Compound	Space group	Theory	Result
B2 Pr1 Ru3	P6/mmm, hexagonal	r2SCAN meta-GGA	ħω_p (intraband, unscreened) 4.55 eV; lowest of the three principal unscreened plasma energies 4.11 eV; lowest bulk plasmon energy 15.13 eV; quasi-static Q_LSPR (−ε1/ε2) at 633 nm 0.06; αs (opaque sample) 39 %; visible transmittance T_vis at a film thickness of 10 nm 32 %
Mg9 Sr1 Zn3	C2/m, monoclinic	r2SCAN meta-GGA	ħω_p (intraband, unscreened) 4.83 eV; lowest of the three principal unscreened plasma energies 4.31 eV; lowest bulk plasmon energy 10.99 eV; quasi-static Q_LSPR (−ε1/ε2) at 633 nm 1.3; αs (opaque sample) 19 %; visible transmittance T_vis at a film thickness of 10 nm 21 %
In1 Mg2 N1	Cmcm, orthorhombic	r2SCAN meta-GGA	ħω_p (intraband, unscreened) 3.98 eV; lowest of the three principal unscreened plasma energies 0.43 eV; lowest bulk plasmon energy 7.02 eV; αs (opaque sample) 42 %; hyperbolic window width 1.36 eV
MnNiRhSn	I-4m2	r2SCAN meta-GGA	ħω_p (intraband, unscreened) 6.05 eV; lowest of the three principal unscreened plasma energies 5.17 eV; lowest bulk plasmon energy 14.57 eV; αs (opaque sample) 44 %; visible transmittance T_vis at a film thickness of 10 nm 31 %; hyperbolic window width 0.00 eV